DFT results

r²SCAN gives LuPaO4 (space group R-3m) a volumetric mass density of 10.27 g/cm3, an energy relative to competing phases of 18 meV atom⁻¹ and a cohesion energy of 7.64 eV per atom.
r²SCAN gives tetragonal platinum(IV) oxide (PtO2) (space group P4_2/mnm) (in the unit cell of SnO2) a near-Fermi-level density of states (DOS, window half-width ≈ 0.2 eV) of 0.523 states/eV per atom.
GGA-PBEsol predicts that cubic Ga3BP4 (space group P-43m) has an empirical Vickers hardness estimate of 9.779 GPa, a longitudinal wave velocity of the polycrystalline aggregate of 6.782 km s⁻¹, a transverse wave speed c_T in a polycrystalline solid of 4.004 km s⁻¹ and a θ_D from the mean sound velocity of 507.1 K.
r²SCAN gives MoWC (space group Pmn21) a near-Fermi-level density of states (DOS, window half-width ≈ 0.2 eV) of 0.517 states/eV per atom, a polycrystalline shear modulus in the Voigt-Reuss-Hill approximation of 169.5 GPa, an E_VRH of 434.0 GPa, an orientationally averaged unscreened plasma frequency of 6.035 eV, a direction-averaged ρλ of 8.195 10⁻¹⁶ Ω m² and a ν_VRH of 0.280.